Computed values

## cubic Ti3Sb (Pm-3n)
DFT-r2SCAN results
conventional cell volume: 142.8 Å³
number of formula units Z: 2